First-principles data

| Compound | Space group | Theory | Result |
|---|---|---|---|
| CoLa2O5 | P1 | r2SCAN+U | second-order elastic constant C24 0.1 GPa; second-order elastic constant C25 -0.6 GPa; second-order elastic constant C26 -1.9 GPa; second-order elastic constant C34 -0.1 GPa; second-order elastic constant C35 -2.8 GPa; second-order elastic constant C36 -0.6 GPa |
| calcium zirconium borate (CaZr(BO3)2) | R-3 | r2SCAN | second-order elastic constant C11 261 GPa; second-order elastic constant C12 86.7 GPa; second-order elastic constant C13 81.1 GPa; second-order elastic constant C33 138 GPa; second-order elastic constant C44 48.9 GPa; second-order elastic constant C14 20.5 GPa |
| C12H14N2O10U | P-1 | r2SCAN+rVV10 | second-order elastic constant C44 4.5 GPa; second-order elastic constant C55 10.1 GPa; second-order elastic constant C66 8.1 GPa; second-order elastic constant C14 -1.4 GPa; second-order elastic constant C15 1.6 GPa; second-order elastic constant C16 0.6 GPa |
| PuCu2Si2 | I4/mmm | r2SCAN | second-order elastic constant C11 218 GPa; second-order elastic constant C12 49.3 GPa; second-order elastic constant C13 83.2 GPa; second-order elastic constant C33 214 GPa; second-order elastic constant C44 100 GPa; second-order elastic constant C66 72.6 GPa |
| Mg7P2O16H8 | P21/c | r2SCAN | second-order elastic constant C46 -14.9 GPa |
| chromium antimonate (CrSbO4) | Cmmm | r2SCAN+U | second-order elastic constant C44 111 GPa; second-order elastic constant C55 145 GPa; second-order elastic constant C66 48.2 GPa |
| MgAl2SiN4 | I-42m | r2SCAN | second-order elastic constant C11 314 GPa; second-order elastic constant C12 133 GPa; second-order elastic constant C13 167 GPa; second-order elastic constant C33 260 GPa; second-order elastic constant C44 191 GPa; second-order elastic constant C66 159 GPa |
| NiLaAs | I41md | r2SCAN | second-order elastic constant C11 168 GPa; second-order elastic constant C12 57.5 GPa; second-order elastic constant C13 75.3 GPa; second-order elastic constant C33 176 GPa; second-order elastic constant C44 38.9 GPa; second-order elastic constant C66 47.1 GPa |